First-principles data

Compound, Space group, System, Functional, Result
K2GeBr4, C2/m, -, DFT (PBEsol), aggregate shear-wave velocity VS 1.629 km/s; elastic Debye temperature θD 171.7 K
monoclinic PdPtBi₂O₈, "P2/m, no. 10", "+1% biaxial strain in the (100) plane, other dimensions held", DFT (r2SCAN), DOS near EF (about ±0.4 eV) 0.353 states/eV per atom